crystal; symmetry; functional; result
ZnCdSc4O8; No. 160; PBEsol; "unit cell volume (hexagonal axes) 528.3 Å³; number of atoms in the cell 42"
magnesium boron nitride; No. 123; PBEsol; "unit cell volume (7 atoms) 74.66 Å³; volume per atom 10.67 Å³"
NiZn2; No. 164; r2SCAN; unit cell volume (Z = 1) 36.75 Å³
Al5P2AsBi2; I-4m2; mBEEF; "unit cell volume 499.9 Å³; number of formula units Z 2; volume per atom 25.00 Å³"